Simulation summary

r²SCAN run on lithium hexafluoroplumbate (P-31m) finished: theoretical Eg (direct) = 4.01 eV, theoretical Eg^SOC = 3.93 eV
HSE06 run on C32H34B2N4O4 (P-1) finished: theoretical Eg (direct) = 1.68 eV, theoretical Eg^SOC = 1.65 eV
HSE06 run on C18H12F4 (P-1) finished: theoretical Eg (direct) = 2.25 eV, theoretical Eg^SOC = 2.16 eV
HSE06 run on NdBr2F (R3m) (remark: 4f levels left out) finished: theoretical Eg (direct) = 4.92 eV
HSE06 run on La4N2Te3 (C2/m) finished: theoretical Eg (direct) = 1.85 eV, theoretical Eg^SOC = 1.25 eV, theoretical direct band gap with SOC = 1.71 eV
HSE06 run on Sr2HfSnO6 (P21/c) finished: theoretical Eg (direct) = 6.02 eV, theoretical Eg^SOC = 5.96 eV, theoretical direct band gap with SOC = 6.02 eV
HSE06 run on Ba2MnS3 (Pnma) finished: theoretical Eg (direct) = 2.78 eV, theoretical Eg^SOC = 2.78 eV
GW (G₀W₀@r2SCAN) run on ordered Ba0.5Sr0.5Fe2O4 (P-31m) finished: theoretical Eg (direct) = 4.23 eV, theoretical Eg^SOC = 4.21 eV, QP renormalization factor Z_VBM = 0.69, quasiparticle renormalization factor Z at the CBM = 0.65